DFT results

* monoclinic Zn3In2O6 [No. 11]: DFT-r2SCAN Pugh's ductility index (B/G) 3.40, longitudinal speed of sound 5.65 km/s, shear sound velocity 2.60 km/s, mean sound velocity v_m 2.92 km/s, Θ_D 375 K, κ_ph,min 1.1 W/(m K)
* spinel CdFe2O4 [No. 227]: r2SCAN+U Pugh's ductility index (B/G) 3.34, longitudinal speed of sound 6.44 km/s, shear sound velocity 2.98 km/s, mean sound velocity v_m 3.36 km/s, Θ_D 438 K, κ_ph,min 1.3 W/(m K)
* tetragonal TiFeNi2 [No. 123]: DFT-r2SCAN (remark: metallic, and in good metals electrons carry most of the heat) Pugh's ductility index (B/G) 1.93, longitudinal speed of sound 6.35 km/s, shear sound velocity 3.52 km/s, mean sound velocity v_m 3.92 km/s, Θ_D 513 K, κ_ph,min 1.4 W/(m K)
* LaPt3Ga4 [P4/mmm]: DFT-r2SCAN (remark: metallic, and in good metals electrons carry most of the heat) Pugh's ductility index (B/G) 5.25, longitudinal speed of sound 3.82 km/s, shear sound velocity 1.49 km/s, mean sound velocity v_m 1.69 km/s, Θ_D 188 K, κ_ph,min 0.53 W/(m K)
* CaLaAgSe3 [Cmcm]: r2SCAN+rVV10 Pugh's ductility index (B/G) 3.25, longitudinal speed of sound 3.49 km/s, shear sound velocity 1.63 km/s, mean sound velocity v_m 1.83 km/s, Θ_D 184 K, κ_ph,min 0.43 W/(m K)
* Hf4GeSb7 [Pm]: DFT-r2SCAN (remark: metallic, and in good metals electrons carry most of the heat) Pugh's ductility index (B/G) 1.63, longitudinal speed of sound 4.21 km/s, shear sound velocity 2.45 km/s, mean sound velocity v_m 2.71 km/s, Θ_D 284 K, κ_ph,min 0.62 W/(m K)
* LaTaO4 [C2/c]: DFT-r2SCAN Pugh's ductility index (B/G) 2.28, longitudinal speed of sound 5.30 km/s, shear sound velocity 2.79 km/s, mean sound velocity v_m 3.12 km/s, Θ_D 387 K, κ_ph,min 1.1 W/(m K)
* tetragonal Sr2Ga3Al4Ge [No. 115]: DFT-r2SCAN (remark: metallic, and in good metals electrons carry most of the heat) Pugh's ductility index (B/G) 1.75, longitudinal speed of sound 4.92 km/s, shear sound velocity 2.80 km/s, mean sound velocity v_m 3.11 km/s, Θ_D 334 K, κ_ph,min 0.76 W/(m K)
* monoclinic SrHfSi2O7 [No. 14]: DFT-r2SCAN Pugh's ductility index (B/G) 1.93, longitudinal speed of sound 6.16 km/s, shear sound velocity 3.41 km/s, mean sound velocity v_m 3.80 km/s, Θ_D 478 K, κ_ph,min 1.3 W/(m K)
* tetragonal BaCoAuP [No. 129]: DFT-r2SCAN (remark: metallic, and in good metals electrons carry most of the heat) Pugh's ductility index (B/G) 2.27, longitudinal speed of sound 3.80 km/s, shear sound velocity 2.00 km/s, mean sound velocity v_m 2.23 km/s, Θ_D 240 K, κ_ph,min 0.56 W/(m K)
* triclinic C20H30N8O8 [No. 2]: r2SCAN+rVV10 Pugh's ductility index (B/G) 2.43, longitudinal speed of sound 3.57 km/s, shear sound velocity 1.84 km/s, mean sound velocity v_m 2.06 km/s, Θ_D 296 K, κ_ph,min 0.94 W/(m K)
* Ca2(CN2)F2 [P-3m1]: DFT-r2SCAN Pugh's ductility index (B/G) 4.07, longitudinal speed of sound 6.36 km/s, shear sound velocity 2.73 km/s, mean sound velocity v_m 3.09 km/s, Θ_D 380 K, κ_ph,min 1.1 W/(m K)
* MgHgSe2 [R3m]: r2SCAN+rVV10 Pugh's ductility index (B/G) 3.56, longitudinal speed of sound 3.50 km/s, shear sound velocity 1.58 km/s, mean sound velocity v_m 1.78 km/s, Θ_D 176 K, κ_ph,min 0.41 W/(m K)
* Ca4Al6O13 [I-43m]: DFT-r2SCAN Pugh's ductility index (B/G) 2.86, longitudinal speed of sound 7.56 km/s, shear sound velocity 3.69 km/s, mean sound velocity v_m 4.15 km/s, Θ_D 503 K, κ_ph,min 1.4 W/(m K)
* tetragonal Ba2Sr2Bi2Se [No. 139]: r2SCAN+rVV10 Pugh's ductility index (B/G) 1.78, longitudinal speed of sound 3.19 km/s, shear sound velocity 1.81 km/s, mean sound velocity v_m 2.01 km/s, Θ_D 173 K, κ_ph,min 0.31 W/(m K)
* rhombohedral BaGeF6 [No. 166]: DFT-r2SCAN Pugh's ductility index (B/G) 3.05, longitudinal speed of sound 3.87 km/s, shear sound velocity 1.85 km/s, mean sound velocity v_m 2.08 km/s, Θ_D 256 K, κ_ph,min 0.72 W/(m K)